Simulation summary

PbGaI5 [P4/n] by r2SCAN+rVV10 → DOS effective mass of electrons m_de 2.74 m_e, lightest principal electron mass 0.28 m_e, largest principal value of the conduction-band effective mass tensor 2.88 m_e, energy of the next band above the CBM at the same k-point, relative to the CBM 0.01 eV, hole DOS mass 2.15 m_e, hole effective mass in the lightest direction 0.16 m_e
CaHg2F6 [I4/mmm, No. 139] by r2SCAN+rVV10 → DOS effective mass of electrons m_de 0.44 m_e, lightest principal electron mass 0.43 m_e, largest principal value of the conduction-band effective mass tensor 0.50 m_e, energy of the next band above the CBM at the same k-point, relative to the CBM 2.63 eV, hole DOS mass 20.33 m_e, hole effective mass in the lightest direction 8.52 m_e
Rb2AuSb [Cmcm] by r2SCAN+rVV10 → DOS effective mass of electrons m_de 0.44 m_e, lightest principal electron mass 0.26 m_e, largest principal value of the conduction-band effective mass tensor 0.66 m_e, energy of the next band above the CBM at the same k-point, relative to the CBM 0.43 eV, hole DOS mass 2.83 m_e, hole effective mass in the lightest direction 1.45 m_e
NbS2ICl [Cm, No. 8] by r2SCAN+rVV10 → DOS effective mass of electrons m_de 2.37 m_e, lightest principal electron mass 0.88 m_e, largest principal value of the conduction-band effective mass tensor 6.00 m_e, energy of the next band above the CBM at the same k-point, relative to the CBM 0.35 eV, hole DOS mass 5.33 m_e, hole effective mass in the lightest direction 0.20 m_e
Cs2PbSnBr6 [Fm-3m, No. 225] by r2SCAN+rVV10 → DOS effective mass of electrons m_de 0.79 m_e, lightest principal electron mass 0.25 m_e, largest principal value of the conduction-band effective mass tensor 0.25 m_e, energy of the next band above the CBM at the same k-point, relative to the CBM 0.00 eV, hole DOS mass 0.11 m_e, hole effective mass in the lightest direction 0.12 m_e
cubic CsSnCl3 [Pm-3m] by r2SCAN+rVV10 → DOS effective mass of electrons m_de 0.89 m_e, lightest principal electron mass 0.33 m_e, largest principal value of the conduction-band effective mass tensor 0.33 m_e, energy of the next band above the CBM at the same k-point, relative to the CBM 0.00 eV, hole DOS mass 0.09 m_e, hole effective mass in the lightest direction 0.09 m_e
thallous molybdate (Tl2MoO4) [Fddd, No. 70] by DFT (r2SCAN) → DOS effective mass of electrons m_de 1.06 m_e, lightest principal electron mass 0.33 m_e, largest principal value of the conduction-band effective mass tensor 1.68 m_e, energy of the next band above the CBM at the same k-point, relative to the CBM 0.22 eV, hole DOS mass 2.55 m_e, hole effective mass in the lightest direction 0.50 m_e
AlS [R3m] by r2SCAN+rVV10 → DOS effective mass of electrons m_de 1.37 m_e, lightest principal electron mass 0.49 m_e, largest principal value of the conduction-band effective mass tensor 0.83 m_e, energy of the next band above the CBM at the same k-point, relative to the CBM 1.66 eV, hole DOS mass 3.20 m_e, hole effective mass in the lightest direction 0.28 m_e